Simulation summary

DFT (r2SCAN) predicts that Ni9Ge2Sb (P4/mmm) has a worst-axis ρ<sub>0λ</sub> of 31.5 ×10⁻¹⁶ Ω m². r2SCAN with HSE06 band edges predicts that Ga<sub>Ge</sub> in CuAlGeS<sub>4</sub> (No. 82) (remark: further charges may be stable) has a free-to-bound emission linewidth at 300 K (electron capture in charge state 0) of 0.25 eV.